According to r2SCAN, RbCr5S8 (space group C2/m, No. 12) ((001) in-plane biaxial strain of +1%) has a d_max from S to its first coordination shell of 2.547 Å and a strain component in the direction normal to (001) of -0.659 %.